Computed values

When Al4MnZnSe8 [No. 81] is calculated with DFT-r2SCAN, the unit-cell volume is 345.2 Å³ and the number of formula units Z is 1. We ran SevenNet-l3i5 (machine-learned potential) on Ti3GaC [Pm-3m] and found that its unit-cell volume (5 atoms) is 72.55 Å³. When GaCu2Ca2 [No. 15] is calculated with DFT-PBEsol, the unit-cell volume (Z = 4) is 398.5 Å³. When 9R-BaRuO3 [R-3m] is calculated with r²SCAN+D3, the unit-cell volume (hexagonal axes, Z = 9) is 614.7 Å³ and the volume per atom is 13.66 Å³. When Ba3Cu2O5 [Immm] is calculated with MACE-MPA-0 (machine-learned potential), the unit-cell volume is 335.2 Å³ and the number of atoms in the cell is 20. We ran DFT-PBE on BAl2AsSb2 [No. 156] and found that its unit-cell volume (6 atoms) is 143.8 Å³. We ran DFT-r2SCAN on Sr4IrGa [C2/c] and found that its unit-cell volume (24 atoms) is 815.8 Å³. When Al3P2As [Pmn21] is calculated with DFT-r2SCAN, the unit-cell volume is 255.6 Å³, the number of atoms in the cell is 12 and the volume per atom is 21.30 Å³. We ran DFT-PBEsol on Al2Ta3Nb3 [No. 25] and found that its unit-cell volume is 136.5 Å³ and its number of formula units Z is 1. We ran DFT (LDA) on NiTaP [No. 187] and found that its unit-cell volume (3 atoms) is 38.18 Å³. We ran DFT-PBEsol on AlInHf2C [No. 123] and found that its unit-cell volume (5 atoms) is 82.86 Å³ and its volume per atom is 16.57 Å³. When TiSnBa2O6 [No. 225] is calculated with SevenNet-0+D3(BJ) (machine-learned potential), the unit-cell volume is 544.6 Å³ and the number of atoms in the cell is 40. When tetragonal TiSrO3 is calculated with DFT-PBE, the unit-cell volume is 242.8 Å³ and the number of atoms in the cell is 20. When SnHfO4 [No. 13] is calculated with PBE0, the unit-cell volume is 144.7 Å³ and the number of formula units Z is 2. We ran optB88-vdW on BiSnCuPd [No. 156] and found that its unit-cell volume is 89.29 Å³ and its number of formula units Z is 1. When Al3LuC3 [No. 160] is calculated with DFT-r2SCAN, the unit-cell volume (hexagonal axes) is 764.2 Å³ and the number of atoms in the cell is 63. When Pt3Mo [No. 59] is calculated with SevenNet-0 (machine-learned potential), the unit-cell volume (8 atoms) is 124.9 Å³. We ran r²SCAN+rVV10 on A15 AuNb3 and found that its unit-cell volume is 142.9 Å³, its number of atoms in the cell is 8 and its volume per atom is 17.86 Å³. When Zn5Hg2S6Se [Imm2] is calculated with DFT-PBEsol, the unit-cell volume (28 atoms) is 595.2 Å³ and the volume per atom is 21.26 Å³. When SnCoSi [No. 216] is calculated with DFT-r2SCAN, the unit-cell volume (Z = 4) is 190.8 Å³ and the volume per atom is 15.90 Å³. We ran r²SCAN+rVV10 on AuZnLiCl4 [No. 3] and found that its unit-cell volume (7 atoms) is 167.4 Å³. When HfAlB4 [P6/mmm] is calculated with DFT-r2SCAN, the unit-cell volume (Z = 1) is 55.20 Å³. When Au2IrAg3 [No. 123] is calculated with PET-OMAD-S (machine-learned potential), the unit-cell volume is 97.22 Å³ and the number of formula units Z is 1. When AlIr2Ti [No. 225] is calculated with DFT-PBEsol, the unit-cell volume (Z = 4) is 225.8 Å³ and the volume per atom is 14.11 Å³. We ran DFT-r2SCAN on IrMgLi2Ge [No. 160] and found that its unit-cell volume (hexagonal axes) is 218.7 Å³, its number of formula units Z is 3 and its volume per atom is 14.58 Å³. We ran DFT-r2SCAN on Cu3SnS4 [P-43m] and found that its unit-cell volume is 153.7 Å³ and its number of atoms in the cell is 8. When Ca5PdAg4 [P4/mmm] is calculated with r²SCAN+SOC, the unit-cell volume (10 atoms) is 242.9 Å³. We ran DFT-r2SCAN on CoCuBe2 [P4/mmm] and found that its unit-cell volume (4 atoms) is 35.68 Å³ and its volume per atom is 8.920 Å³. When BeSrF4 [No. 14] is calculated with DFT-r2SCAN, the unit-cell volume is 295.7 Å³ and the number of formula units Z is 4. When In3CdZn2Ba6 [No. 71] is calculated with DFT-r2SCAN, the unit-cell volume (Z = 2) is 893.1 Å³. We ran DFT-r2SCAN on Nb2PtGa [P4/mmm] and found that its unit-cell volume is 65.04 Å³ and its number of formula units Z is 1. When Al2NP [No. 187] is calculated with PBE+D2, the unit-cell volume (Z = 1) is 75.99 Å³ and the volume per atom is 19.00 Å³.